DFT results

Q: What does r2SCAN meta-GGA give for a neutral Si-site vacancy in Zn₂GeSiP₄ [I-4] (Si-rich) (remark: ends as P on Si's site beside a vacancy of P)?
A: The change of net moment is 0.0 μB.

Q: What does r2SCAN+U give for a neutral O vacancy in V2WO6 [P42/mnm] (site 8j at 0.3 0.3 0.34, O-rich)?
A: The change of net moment is 2 μB.

Task: estimate the r2SCAN+U result for a neutral O-site vacancy in SrMn₄O₈ [C2/m] (site 8j at 0.23 0.24 0.32, O-rich).
Answer: change of net moment 2 μB

Q: What does r2SCAN+U give for a neutral Nb-site vacancy in langasite-type Sr₃Fe₃NbSi₂O₁₄ (Nb-rich)?
A: The change of net moment is 1 μB.

Task: estimate the r2SCAN+U result for a neutral O-site vacancy in VO₂ [Pmma] (site 2e at 0.25 0 0.95, O-rich).
Answer: change of net moment 2 μB

Q: What does r2SCAN meta-GGA give for a neutral Hf-site vacancy in HfZrO₄ [P2₁] (Hf-rich)?
A: The change of net moment is 0.0 μB.

Q: What does r2SCAN meta-GGA give for a neutral Ba vacancy in Ba3SrBiO6 [R-3] (Ba-rich)?
A: The change of net moment is 0.0 μB.

Q: What does r2SCAN+rVV10 give for a neutral Te-site vacancy in SnGe₇Te₈ [R3m] (site 3a at 0 0 0.76, Te-rich)?
A: The change of net moment is 0.0 μB.